{"compound": "Fe3GeN", "space_group": "P-4m2", "method": "r2SCAN meta-GGA", "electrons per atom (filled shells, Fe 3d)": 6.7, "band centre from the Fermi level (filled shells, Fe 3d) [eV]": -3.06, "electrons per atom (filled shells, Ge 4s)": 1.6, "band centre from the Fermi level (filled shells, Ge 4s) [eV]": -9.79, "electrons per atom (filled shells, Ge 4p)": 3.2, "band centre from the Fermi level (filled shells, Ge 4p) [eV]": -4.28}